First-principles data

Compound  Theory  Spin-phonon shift at Γ [cm⁻¹]  Lowest optical vibration at Γ in either order [cm⁻¹]
O'3-sodium nickel dioxide  r²SCAN+U  5  197